Formula; Symmetry; Functional; 44 component of the elastic stiffness tensor in Voigt notation [GPa]; 55 component of the elastic stiffness tensor in Voigt notation [GPa]; 66 component of the elastic stiffness tensor in Voigt notation [GPa]
FeW₃Ta₄; Pmmm; DFT-r2SCAN; 119; 85.2; 87.1